Calculated properties

crystal  symmetry  case  experimental value  functional  remark  result
Se2 Te1 Zn3  Cc, monoclinic  point defect Li_Zn, 4a site at (0.02, 0.24, 0.5)  -  r²SCAN+rVV10 with HSE06 band edges  -  (0/−1) thermodynamic transition level above the valence band edge 0.06 eV; (0/−1) thermodynamic transition level below the conduction band edge 2.21 eV
Ag5 Bi1 O4  P21/c, monoclinic  -  -  DFT (r2SCAN)  -  shear modulus G 13.1 GPa; Young modulus 36.6 GPa; Poisson's ratio 0.40; calculated density 8.19 g/cc; modulus of hydrostatic compression 53.8 GPa; Ranganathan–Ostoja-Starzewski anisotropy index 1.4
Mg2 O7 Zn5  Cc, monoclinic  -  -  hybrid DFT (HSE06)  -  formation enthalpy -1.88 eV per atom
Mo3 Ni1 S4  P-1, triclinic  -  -  DFT (r2SCAN)  -  mean Ni Bader volume 12.5 Å³; mean Mo Bader volume 13.1 Å³; mean S Bader volume 20.5 Å³
chromic oxide  Pbca, orthorhombic  -  Cr2O3 (hexagonal, R-3c): formation enthalpy = -1128.4 kJ/mol (298 K)  r²SCAN+U  -  formation enthalpy -2.35 eV per atom
C15H12CoN6O3  P-1  -  -  r²SCAN+rVV10  -  electron effective mass parallel to the layers 15 m₀; electron density-of-states effective mass 7.5 m₀; CB effective density of states at 300 K 5.2e+20 cm⁻³; energy offset of the next same-spin conduction band 0.09 eV; energy separation to the opposite-spin conduction band minimum 1.61 eV; effective mass (holes) 2.7 m₀
Ti8SiC3  R-3m  -  -  DFT (PBEsol)  -  formation enthalpy -0.47 eV per atom
ZrB12 contact on InAs(001)  -  -  -  DFT (r2SCAN)  -  interfacial energy per unit area (γ_int) 1.53 J/m²
CaPt3P  P4/nmm  -  superconducting temperature = 6.6 K (antiperovskite-based tetragonal)  PBEsol + spin-orbit coupling  -  λe-ph 0.82; proportion of the total e-ph coupling strength λ carried by the three lowest-lying branches 23 %; Tc 4.4 K; Tc (anisotropic) 5.1 K; Tc (McMillan) 4.7 K; Allen–Dynes Tc 4.9 K
Ga2 Ir3 Ta1  P4/mmm, tetragonal  -  -  DFT (r2SCAN)  -  shear modulus G 118 GPa; Young modulus 310 GPa; Poisson's ratio 0.31; calculated density 17.2 g/cc; modulus of hydrostatic compression 268 GPa; Ranganathan–Ostoja-Starzewski anisotropy index 0.13
C8H10N4  P21/c, monoclinic  -  -  r²SCAN+rVV10 shifted to the HSE06 gap  -  refractive index along the b axis at 589 nm 1.76; real part of the refractive index at 589 nm with the electric field 40° off the a axis 1.90; index of refraction at 589 nm for light polarized 50° from the c-axis 2.14
Al3 In1 P3 Sb1  P3m1, trigonal  -  -  MACE-MPA-0 (machine-learned potential)  -  frequency of the lowest Γ-point optical mode (negative values denote imaginary frequencies) 50.56 cm⁻¹
Ba3 In1 Si1  C2/m, monoclinic  -  -  DFT (r2SCAN)  -  number of electrons outside the atoms per formula unit 0.12
amorphous SiN1.333  -  point defect Pt_Si, mean value for the sites sampled  -  hybrid DFT (HSE06)  this method failed its lab check in oxides; a learned potential made the glass; only 3 of 6 sites gave a value  effective electron–electron correlation energy U (charge state 0) 1.14 eV
Co1 Fe2 O24 P6 V3  P1, triclinic  -  -  r²SCAN+U  -  electron band mass 32.00 m₀
Ce1 O6 Rb1 Si2  C2/c, monoclinic  -  -  r²SCAN+U shifted to the HSE06 gap  -  direct optical absorption onset E_onset at 1 μm⁻¹ 4.43 eV; theoretical offset of the absorption onset above the band gap 0.01 eV; direct optical absorption onset E_onset at 10 μm⁻¹ 8.07 eV; 589 nm absorption coefficient due to k-conserving transitions 0.00 per μm; ideal solar cell efficiency for a 0.5 μm thick absorber with direct absorption only 0.0 %
S2 Sn1 Ti1  R-3m, rhombohedral  -  -  Eliashberg theory (on r²SCAN's linear response, with PBEsol's spin-orbit correction)  -  r2SCAN electronic specific heat coefficient γ, including any spin-orbit correction 9.61 mJ/(mol K²); r2SCAN superconducting critical temperature from the anisotropic Eliashberg equations with any spin–orbit coupling (SOC) correction applied 6.3 K; dimensionless e-ph coupling constant 0.78; isotropic Eliashberg Tc (r2SCAN, SOC-corrected where applicable) 4.1 K; superconducting gap variation across the Fermi surface (r2SCAN, SOC-corrected where applicable) 149 %; clean-limit λL (r2SCAN, SOC-corrected where applicable) 52 nm
F4 Sn1 Sr1  P4/mmm, tetragonal  -  -  DFT (r2SCAN)  has imaginary modes; without LO-TO splitting  highest Γ-point phonon frequency 340 cm⁻¹
Li1 O2 Pr1  P21/c, monoclinic  point defect Zr_Pr, growth conditions giving the lowest defect formation energy  -  r²SCAN with HSE06 band edges  further charges may be stable  energy of defect formation with the Fermi level at the gap centre -0.40 eV
ZnSiAs2(110) with a CuGaSe2(110) overlayer  -  -  -  r²SCAN+rVV10 with HSE06 band edges  not checked against measurements  valence band offset of CuGaSe2 with respect to ZnSiAs2 -0.26 eV; conduction band offset of CuGaSe2 with respect to ZnSiAs2 -0.59 eV
Ag2BeSnTe4  I-42m  holes  -  r²SCAN + spin-orbit coupling  The undoped crystal's own electrons and holes change the coefficient by 10 μV/K or more up to 10²⁰ per cm³ at 300 K, up to 10²⁰ at 600 K and up to 10²¹ at 900 K, and the second set's often at heavier doping and lower temperature too. Those values, of which some even have their sign reversed, hang on the overlap, and on giving electrons and holes the same relaxation time. r2SCAN can close a real gap  absolute Seebeck coefficient S(T = 600 K) at doping level N = 1e+18 cm⁻³ -9 μV/K; absolute Seebeck coefficient S(T = 600 K) at doping level N = 1e+19 cm⁻³ -5 μV/K; absolute Seebeck coefficient S(T = 600 K) at doping level N = 1e+20 cm⁻³ 35 μV/K; absolute Seebeck coefficient S(T = 600 K) at doping level N = 1e+21 cm⁻³ 82 μV/K
In2 Sc1 Ti1  P4/mmm, tetragonal  -  -  DFT (r2SCAN)  -  imaginary part of the interband dielectric function at 3 eV 15; imaginary part of the interband dielectric function at 5 eV 13
Ga2 La2 Sn1  P4/mbm, tetragonal  -  -  DFT (r2SCAN)  -  per-atom electron population of the occupied La(5d) states 2.1; lanthanum 5d band centre (filled states only, Fermi level at zero) -1.90 eV; per-atom electron population of the occupied La(4f) states 0.1; lanthanum 4f band centre (filled states only, Fermi level at zero) -1.33 eV; per-atom electron population of the occupied Ga(4s) states 1.1; gallium 4s band centre (filled states only, Fermi level at zero) -6.14 eV
Al4 Si1  I4/m, tetragonal  -  -  DFT (r2SCAN)  -  real part of the dielectric function at 633 nm -56; ε″(633 nm) 36
RbK4AgSb2  R-3m  -  -  PBEsol+D4+SOC  -  frequency of the lowest Γ-point optical mode (negative values denote imaginary frequencies) 38.59 cm⁻¹
Ru5Rh2Al7  P2/m  Cu substituting for Rh, 1 in 4  -  DFT (r2SCAN)  -  ΔE_sub 1.16 eV
B1 S3 Tb1  Pna21, orthorhombic  -  -  DFT (r2SCAN)  -  na 2.450; index of refraction for b-polarized light 2.516; refractive index for polarisation parallel to the c-axis 2.528
Heusler MnPd2In  -  under 2.5 GPa pressure  -  PET-OMat-S (machine-learned potential)  without LO-TO splitting  highest Γ-point phonon frequency 181 cm⁻¹
Ba1 Ge4 Rh2 S6  Pbca, orthorhombic  -  -  DFT (r2SCAN)  -  phonon free energy Fph(50 K) 40 meV/atom; phonon free energy Fph(100 K) 37 meV/atom; phonon free energy Fph(200 K) 22 meV/atom; phonon free energy Fph(298 K) -2 meV/atom; phonon free energy Fph(600 K) -119 meV/atom; phonon free energy Fph(1000 K) -332 meV/atom
In2CrF8  C2/m  -  -  r²SCAN+U  -  local magnetic moment on Cr 3.09 μ_B
F6 Sc1 Y1  Fm-3m, cubic  -  -  DFT (r2SCAN)  -  Pugh ratio (K/G) 2.44; vl 6.94 km/s; transverse wave speed cT 3.57 km/s; mean sound speed 4.00 km/s; T_Debye 451 K; minimum lattice thermal conductivity 1.1 W/m-K
Li2Pb2S3  C2/m  (20-1) surface  -  r²SCAN+rVV10  -  surface energy 0.34 J/m²